HSE06 predicts that AgNi2RuO6 (R3) has an ε_inf of 17.7, an optical refractive index of 4.21, an optical birefringence of 0.037, a sub-bandgap reflectance of 0.380 and an electronic polarizability αe of 21.6 Å³ per formula unit.

r²SCAN+U predicts that Ba3Cr2MoO9 (P63/mmc) has an elastic shear modulus of 85.4 GPa, a modulus of elasticity in tension of 213 GPa, a Poisson coefficient of 0.25, a density of 6.37 g/cm3, an inverse volume compressibility of 140 GPa and a universal elastic anisotropy index of 0.04.

r²SCAN+rVV10 gives trigonal La2O3(0001) on Mg2Si(111) a work per unit area to separate the interface into two free surfaces of 0.906 J/m^2, a shortest nearest-neighbour distance across the interface of 2.02 Å and an interfacial dipole shift of -0.399 eV.

r²SCAN gives Ca3Al2O6 (I4/mmm) a mean Bader charge on calcium atoms of 1.58 e, a mean Bader charge on aluminum atoms of 2.56 e and a mean Bader charge on oxygen atoms of -1.64 e.

RPA gives rock-salt EuS (Fm-3m) (on the r2SCAN+rVV10 structure) an energy of cohesion of 4.77 eV/atom. Measurements on EuS (Fm-3m) find a cohesive energy of 204.8 kcal/mol (298 K).

r²SCAN with HSE06 band edges predicts that a calcium vacancy (VCa) in CaIn2S4 (Cccm) has a transition level (0/-2) above Ev of 1.07 eV and a transition level (0/-2) below Ec of 2.04 eV.

r²SCAN predicts that Ca3Ni2Si4 (C2/m) has a real part of the relative permittivity at 633 nm of 0.50 and an imaginary part of the dielectric function at 633 nm of 11.

MACE-MPA-0 (machine-learned potential) predicts that Pb2Cd6Se7S (Cm) has an E_f of -0.50 eV/atom.

r²SCAN gives Y2TaPt3Si4 (P-4m2) an Y 4d PDOS at EF (states/eV/Y atom) of 0.36, a Ta 5d PDOS at EF (states/eV/Ta atom) of 1.61, a Pt 5d PDOS at EF (states/eV/Pt atom) of 0.22 and a Si 3p PDOS at EF (states/eV/Si atom) of 0.13.

PBEsol predicts that GaAl4N2P3 (I-4m2) (under biaxial strain of -3.6% in the (001) plane) has a lowest optical-branch frequency at the BZ center (negative for an imaginary mode) of 79.66 cm^-1.

HSE06 predicts that IrV2Se6 (P-1) has a computed band-gap energy of 0.00 eV.

r²SCAN gives PdIrTe3 (Cmc21) a palladium 4d occupation number per atom of 9.3, a barycentre of the filled part of the Pd 4d band referenced to the Fermi energy of -3.22 eV, an iridium 5d occupation number per atom of 8.0, a barycentre of the filled part of the Ir 5d band referenced to the Fermi energy of -3.48 eV, a tellurium 5s occupation number per atom of 1.8 and a barycentre of the filled part of the Te 5s band referenced to the Fermi energy of -12.36 eV.